crystal, method, remark, ion-relaxed inverse interfacial capacitance C_i⁻¹ [m²/F], additional equivalent oxide thickness (EOT) including ionic relaxation [angstrom]
"P-1 HfZrO4(101) on P4/mmm TiAl(001), which rearranged", r²SCAN+rVV10, an idealized interface; this method failed its lab check, -0.5, -0.2